At the HSE06, as a correction to r²SCAN+U+rVV10 level, a manganese metastannate(11-20) slab in R3c (remark: a learned potential puts a cut that couldn't be used 0.30 J/m² lower) shows a surface ionisation energy calculated with HSE06 of 6.66 eV and a HSE06 electron affinity of the most stable surface of 4.56 eV.